Y2Sc4Ni3C3 (C2/c)
functional: DFT-r2SCAN
bulk resistivity times mean free path along the axis where the product is largest: 116 ×10⁻¹⁶ Ω m²

hexagonal GeTa₂Zn₃ (P6₃/mmc)
functional: DFT-r2SCAN
occupation n_5d per Ta atom: 4.5
occupied Ta 5d band center relative to the Fermi level: -2.08 eV
occupation n_3d per Zn atom: 9.9
occupied Zn 3d band center relative to the Fermi level: -7.92 eV
occupation n_4s per Ge atom: 1.4
occupied Ge 4s band center relative to the Fermi level: -10.05 eV

orthorhombic GaSiZr (Cmcm)
functional: DFT-r2SCAN
remark: metallic, and in good metals electrons carry most of the heat
bulk-to-shear modulus ratio: 1.47
longitudinal elastic wave velocity (v_l): 6.15 km/s
shear sound velocity: 3.67 km/s
average speed of sound: 4.06 km/s
characteristic Debye temperature Θ: 466 K
κ_ph,min: 1.1 W m⁻¹ K⁻¹

monoclinic Ba₂GeS₂Se₂ (P2₁/m), (0 0 1) surface plane, terminated by Ba over S
functional: r2SCAN+rVV10
surface energy per unit area: 0.47 J m⁻²

tetragonal Au₂VZr₅ (P4̄m2)
functional: DFT-r2SCAN
Zr 4d projected DOS at the Fermi level (states/eV per Zr atom): 0.61
V 3d projected DOS at the Fermi level (states/eV per V atom): 0.73
Au 5d projected DOS at the Fermi level (states/eV per Au atom): 0.087

hexagonal Al₃Mg₃NiSi₂ (P6̄2m)
functional: DFT-r2SCAN
Ni 3d projected DOS at the Fermi level (states/eV per Ni atom): 0.073
Al 3p projected DOS at the Fermi level (states/eV per Al atom): 0.16
Si 3p projected DOS at the Fermi level (states/eV per Si atom): 0.37

Ru3Al on amorphous SiO2
functional: r2SCAN with HSE06 band edges
remark: a learned potential made the glass; doubtful
E_F − E_v at the interface: 4.943 eV

monoclinic Ga₂InSb₃ (Cc), V_Ga defect, site 4a at 0.5 0.25 1.0
functional: r2SCAN+rVV10 with HSE06 band edges
remark: further charges may be stable
E(0/-3) - E_VBM: 0.17 eV
E_CBM - E(0/-3): 0.47 eV

tetragonal Ag₁₂Au₃Ga (P4/mmm)
functional: DFT-r2SCAN
unscreened free-electron (Drude) plasma energy: 7.27 eV
plasmonic figure of merit −ε′/ε″ at 633 nm: 3.6
solar absorptivity of the opaque material: 13 %
VLT (10 nm film): 47 %
width of the hyperbolic region: 0.00 eV
average interband dielectric loss factor ε″ over the 800–2500 nm band: 27

Rb6H5Cl (C2/m)
functional: r2SCAN+rVV10
d_NN(Rb–H): 2.89 angstrom
d_NN(Rb–Cl): 3.18 angstrom

Sr2Ag5Ga5 (Pmmm)
functional: DFT-r2SCAN
width of the hyperbolic region: 0.00 eV
average interband dielectric loss factor ε″ over the 800–2500 nm band: 33

TiNbMoAl5 (P4/mmm)
functional: DFT-HSE06
lowest Γ-point phonon frequency excluding acoustic modes (imaginary reported as negative): 142.6 cm^-1